First-principles data

* orthorhombic CsSCN (caesium thiocyanate) in Pnma, S-site Cl: r2SCAN+rVV10 with HSE06 band edges charge-state transition level (+1/−1) referenced to the VBM 1.62 eV, charge-state transition level (+1/−1) under the CBM 3.83 eV
* melt-quenched amorphous ZnSnO (atomic ratio Zn:Sn:O = 20:20:60), Sn-site Zr, ⟨…⟩ over sites: HSE06 hybrid DFT (remark: this method failed its lab check; a learned potential made the glass) charge-state transition level (+1/0) referenced to the VBM 0.51 eV, charge-state transition level (+1/0) under the CBM 2.00 eV
* Ruddlesden-Popper Sr2TiO4 in I4/mmm, interstitial O: HSE06 hybrid DFT charge-state transition level (+1/0) referenced to the VBM 0.78 eV, charge-state transition level (+1/0) under the CBM 2.74 eV, charge-state transition level (0/−2) referenced to the VBM 2.58 eV, charge-state transition level (0/−2) under the CBM 0.93 eV
* 3C-carborundum, Zn interstitial defect: r2SCAN with HSE06 band edges (remark: further charges may be stable) charge-state transition level (+2/+1) referenced to the VBM 2.06 eV, charge-state transition level (+2/+1) under the CBM 0.17 eV, charge-state transition level (+1/0) under the CBM 0.04 eV
* LaB3O6 in C2/c, Ge on B's site, site 8f at 0.23 0.43 0.08: HSE06 hybrid DFT charge-state transition level (+1/−1) referenced to the VBM 3.54 eV, charge-state transition level (+1/−1) under the CBM 3.85 eV, charge-state transition level (−1/−3) referenced to the VBM 6.21 eV, charge-state transition level (−1/−3) under the CBM 1.18 eV
* tetragonal ordered MgSn0.5Si0.5P2 in I-4, Sn-site Ni: r2SCAN with HSE06 band edges charge-state transition level (+2/+1) referenced to the VBM 0.06 eV, charge-state transition level (+2/+1) under the CBM 2.28 eV, charge-state transition level (+1/0) referenced to the VBM 0.45 eV, charge-state transition level (+1/0) under the CBM 1.89 eV, charge-state transition level (0/−1) referenced to the VBM 0.84 eV, charge-state transition level (0/−1) under the CBM 1.50 eV
* gamma-Y2Si2O7 in P21/c, interstitial H: HSE06 hybrid DFT charge-state transition level (+1/−1) referenced to the VBM 4.33 eV, charge-state transition level (+1/−1) under the CBM 2.40 eV
* tetragonal ZnGa2GeN4 in I-42m, Zn-site Li: HSE06 hybrid DFT (remark: further charges may be stable) charge-state transition level (0/−1) referenced to the VBM 0.37 eV, charge-state transition level (0/−1) under the CBM 2.62 eV
* rhombohedral Bi2GeS4 in R-3m, S monovacancy, 6c site (0, 0, 0.13): DD-RSH-CAM (remark: further charges may be stable; By its imaginary polar vibration the perfect crystal would distort at 0 K, and these numbers are for the undistorted form) charge-state transition level (+2/+1) referenced to the VBM 1.07 eV, charge-state transition level (+2/+1) under the CBM 0.00 eV, charge-state transition level (+1/0) referenced to the VBM 1.07 eV, charge-state transition level (+1/0) under the CBM 0.00 eV
* zincblende beryllium sulphide in F-43m, S-site Cl: r2SCAN with HSE06 band edges charge-state transition level (+1/0) referenced to the VBM 3.99 eV, charge-state transition level (+1/0) under the CBM 0.10 eV
* tetragonal Ag2CdSiTe4 in I-42m, Si-site Al: r2SCAN+rVV10 with HSE06 band edges charge-state transition level (0/−1) referenced to the VBM 0.04 eV, charge-state transition level (0/−1) under the CBM 1.07 eV
* lapieite (CuNiSbS3), Sb-site Te: HSE06 hybrid DFT charge-state transition level (+1/0) referenced to the VBM 0.95 eV, charge-state transition level (+1/0) under the CBM 0.47 eV
* melt-quenched amorphous SrTiO (atomic ratio Sr:Ti:O = 20:20:60), O-site Cl, ⟨…⟩ over sites: HSE06 hybrid DFT (remark: this method failed its lab check; a learned potential made the glass; the carrier often lies away from the defect) charge-state transition level (0/−1) referenced to the VBM 4.07 eV, charge-state transition level (0/−1) under the CBM 0.73 eV, charge-state transition level (+1/−1) referenced to the VBM 3.98 eV, charge-state transition level (+1/−1) under the CBM 0.83 eV
* SrVO2(SeO3)F in Pbca, S on F's site: r2SCAN with HSE06 band edges (remark: further charges may be stable) charge-state transition level (+1/−1) referenced to the VBM 2.41 eV, charge-state transition level (+1/−1) under the CBM 2.08 eV
* KTbS2 in R-3m, Cl on S's site: r2SCAN+rVV10 with HSE06 band edges (remark: 4f levels left out) charge-state transition level (+1/0) referenced to the VBM 3.13 eV, charge-state transition level (+1/0) under the CBM 0.06 eV
* bixbyite yttrium(III) oxide, Ca-Si pair (Ca_Y–Si_Y): HSE06 hybrid DFT (remark: the host may rearrange around Ca_Y–Si_Y(+2)) charge-state transition level (+2/+1) referenced to the VBM 0.68 eV, charge-state transition level (+2/+1) under the CBM 4.98 eV
* tetragonal BiF5 (bismuth(V) fluoride) in I4/m, Bi-site Zr: DD-RSH-CAM charge-state transition level (+1/0) referenced to the VBM 3.06 eV, charge-state transition level (+1/0) under the CBM 3.92 eV, charge-state transition level (0/−1) referenced to the VBM 4.67 eV, charge-state transition level (0/−1) under the CBM 2.32 eV
* trigonal ordered Mg0.5Zn0.5Se0.5S0.5 in P3m1, H interstitial defect: HSE06 hybrid DFT charge-state transition level (+1/−1) referenced to the VBM 1.99 eV, charge-state transition level (+1/−1) under the CBM 0.86 eV
* Ag2ZnSnTe4 in I-4, Sn vacancy: r2SCAN+rVV10 with HSE06 band edges (remark: further charges may be stable) charge-state transition level (+2/0) referenced to the VBM 0.15 eV, charge-state transition level (+2/0) under the CBM 0.73 eV, charge-state transition level (0/−1) referenced to the VBM 0.58 eV, charge-state transition level (0/−1) under the CBM 0.30 eV, charge-state transition level (−1/−2) referenced to the VBM 0.74 eV, charge-state transition level (−1/−2) under the CBM 0.14 eV
* monoclinic BiTeI (bismuth telluride iodide) in P21/m, Te-site N: r2SCAN+rVV10 with HSE06 band edges (remark: further charges may be stable) charge-state transition level (0/−1) referenced to the VBM 0.07 eV, charge-state transition level (0/−1) under the CBM 1.66 eV
* monoclinic As2Se2S in C2/m, Se-on-As antisite defect, atomic position 4i: 0.11, 0, 0.42: r2SCAN+rVV10 with HSE06 band edges charge-state transition level (+1/0) referenced to the VBM 0.37 eV, charge-state transition level (+1/0) under the CBM 0.73 eV, charge-state transition level (0/−1) referenced to the VBM 0.48 eV, charge-state transition level (0/−1) under the CBM 0.62 eV, charge-state transition level (−1/−3) referenced to the VBM 0.69 eV, charge-state transition level (−1/−3) under the CBM 0.42 eV
* Sr2InTaO6 in I4/m, Mg on In's site: r2SCAN with HSE06 band edges (remark: further charges may be stable; The perfect crystal gains by a distortion that a defect or a carrier set off in another calculation, so it is probably unstable at 0 K, and these numbers are for the undistorted form) charge-state transition level (0/−1) referenced to the VBM 1.01 eV, charge-state transition level (0/−1) under the CBM 4.88 eV
* ZnGa4As4S in R3m, O on As's site, site 3a at 0 0 0.95: r2SCAN with HSE06 band edges charge-state transition level (+1/0) referenced to the VBM 1.10 eV, charge-state transition level (+1/0) under the CBM 0.33 eV, charge-state transition level (0/−1) referenced to the VBM 1.21 eV, charge-state transition level (0/−1) under the CBM 0.22 eV
* rhombohedral CdIn4P4Se in R3m, Cd monovacancy: DD-RSH-CAM charge-state transition level (−1/−2) referenced to the VBM 0.88 eV, charge-state transition level (−1/−2) under the CBM 0.46 eV
* MgSn2O3 in Pnma, interstitial Mg: r2SCAN with HSE06 band edges (remark: further charges may be stable) charge-state transition level (+2/0) referenced to the VBM 1.05 eV, charge-state transition level (+2/0) under the CBM 0.57 eV
* SnTe3O8 in Ia-3, interstitial O: r2SCAN with HSE06 band edges charge-state transition level (+2/+1) referenced to the VBM 0.93 eV, charge-state transition level (+2/+1) under the CBM 3.72 eV, charge-state transition level (+1/0) referenced to the VBM 1.22 eV, charge-state transition level (+1/0) under the CBM 3.43 eV, charge-state transition level (0/−2) referenced to the VBM 2.44 eV, charge-state transition level (0/−2) under the CBM 2.21 eV
* tetragonal ordered ZnGe0.5Si0.5N2 in I-4, Zn-site Al, Wyckoff position 2a (0, 0, 0): HSE06 hybrid DFT charge-state transition level (+1/0) referenced to the VBM 3.96 eV, charge-state transition level (+1/0) under the CBM 0.04 eV
* TlTaS3 in Pnma, Ta vacancy: r2SCAN with HSE06 band edges (remark: further charges may be stable) charge-state transition level (+1/−1) referenced to the VBM 0.45 eV, charge-state transition level (+1/−1) under the CBM 0.64 eV, charge-state transition level (−1/−5) referenced to the VBM 1.07 eV, charge-state transition level (−1/−5) under the CBM 0.02 eV
* amorphous TiO2, In on Ti's site, mean over sites: HSE06 hybrid DFT (remark: this method failed its lab check; a learned potential made the glass) charge-state transition level (0/−1) referenced to the VBM 1.20 eV, charge-state transition level (0/−1) under the CBM 3.04 eV
* olivine-type Mg2SiS4, S-site F, 4c site (0.41, 0.25, 0.26): r2SCAN with HSE06 band edges charge-state transition level (+1/−1) referenced to the VBM 2.73 eV, charge-state transition level (+1/−1) under the CBM 1.30 eV
* tetragonal Ba2OTe in P4/nmm, Ba-site La, Wyckoff position 2a (0.75, 0.25, 0): HSE06 hybrid DFT charge-state transition level (+1/0) referenced to the VBM 2.58 eV, charge-state transition level (+1/0) under the CBM 0.02 eV
* delafossite LaCuO2 in R-3m, interstitial Cu: HSE06 hybrid DFT (remark: further charges may be stable) charge-state transition level (+1/0) referenced to the VBM 2.72 eV, charge-state transition level (+1/0) under the CBM 1.14 eV, charge-state transition level (0/−1) referenced to the VBM 2.87 eV, charge-state transition level (0/−1) under the CBM 1.00 eV